compound & space group & functional & remark & result \\
\hline
MnPdNi$_2$ & #99 & PBE & another spin order may be lower & total spin moment 5.36 μB/formula unit \\
SrCe$_2$Se$_2$F$_4$ & #139 & r²SCAN & - & net moment per formula unit 0.00 μB \\
WReIrB6 & Ama2 & r²SCAN & - & net moment 0.00 μB/formula unit \\
Fe$_3$N$_2$ & #139 & PBEsol+SOC & not the ground state & magnetic moment per formula unit 0.00 μB \\
PbSe & #87 & PBE & - & total magnetic moment 0.00 μB per formula unit \\
Fe5Pt3 & P4/mmm & r²SCAN & - & magnetic moment per formula unit 16.25 μB \\
KBS$_2$O$_8$ & #82 & r²SCAN & - & total spin moment 0.00 μB per formula unit \\
BaLa$_2$PdO$_5$ & #127 & r²SCAN & - & total spin moment 0.00 μB per formula unit \\
Mg$_2$RhH$_5$ & #107 & r²SCAN+rVV10 & - & total spin moment 0.00 μB per formula unit \\
MgSb2S4 & Pbam & r²SCAN+rVV10 & - & total spin moment 0.00 μB per formula unit \\
NaSc3(H2PO3)6(HPO3)2 & P-1 & r²SCAN+rVV10 & - & net moment 0.00 μB per formula unit \\
Ag$_2$Mn$_3$NbO$_8$ & #12 & r²SCAN & another spin order may be lower & net moment per formula unit 4.00 μB \\